{"formula": "Ra3AuH5", "sg": "P63/mmc", "xc": "DFT-r2SCAN", "unit cell volume [Å³]": 399.2, "number of atoms in the cell": 18}
{"formula": "HfWO5", "sg": "Pmc21", "xc": "SevenNet-0 (machine-learned potential)", "unit cell volume (14 atoms) [Å³]": 279.5, "volume per atom [Å³]": 19.96}
{"formula": "Au8(AsO4)7(PO4)", "sg": "C2", "xc": "DFT-r2SCAN", "unit cell volume [Å³]": 1463, "number of formula units Z": 2}
{"formula": "CaCo2Si2", "sg": "I4/mmm", "xc": "DFT (LDA)", "unit cell volume [Å³]": 141.6, "number of atoms in the cell": 10, "volume per atom [Å³]": 14.16}
{"formula": "α-dysprosium sesquisulfide", "xc": "DFT-r2SCAN", "unit cell volume [Å³]": 429.0, "number of formula units Z": 4}
{"formula": "Zn3Mg2S2Se3", "sg": "#160", "xc": "SOGGA", "unit cell volume (hexagonal axes) [Å³]": 668.2, "number of atoms in the cell": 30}
{"formula": "GaNaGeSe2S2", "sg": "#5", "xc": "B3LYP", "unit cell volume [Å³]": 388.2, "number of atoms in the cell": 14, "volume per atom [Å³]": 27.73}
{"formula": "In3LiAs2Se2", "sg": "#115", "xc": "DFT-r2SCAN", "unit cell volume [Å³]": 219.0, "number of atoms in the cell": 8}
{"formula": "Cu3Y3CdMg2", "sg": "#38", "xc": "DFT (LDA)", "unit cell volume [Å³]": 355.5, "number of formula units Z": 2, "volume per atom [Å³]": 19.75}
{"formula": "RhGdI", "sg": "#164", "xc": "r2SCAN+rVV10", "unit cell volume (Z = 2) [Å³]": 174.8}
{"formula": "C15 NbCr2", "sg": "Fd-3m", "xc": "MACE-MPA-0 (machine-learned potential)", "unit cell volume (24 atoms) [Å³]": 337.9}
{"formula": "InTiHfN", "sg": "#164", "xc": "DFT-HSE06", "unit cell volume [Å³]": 124.2, "number of atoms in the cell": 8}
{"formula": "Cr6Li2NaO12", "sg": "#147", "xc": "PBE+U", "unit cell volume [Å³]": 210.4, "number of formula units Z": 1}
{"formula": "Ca4TeO3", "sg": "Pm-3m", "xc": "DFT-r2SCAN", "unit cell volume (8 atoms) [Å³]": 158.1, "volume per atom [Å³]": 19.76}
{"formula": "HfTiNbN3", "sg": "I4mm", "xc": "DFT-PBEsol", "unit cell volume [Å³]": 126.0, "number of atoms in the cell": 12, "volume per atom [Å³]": 10.50}
{"formula": "ZnSbI", "sg": "Cmcm", "xc": "rev-vdW-DF2", "unit cell volume (12 atoms) [Å³]": 411.5, "volume per atom [Å³]": 34.29}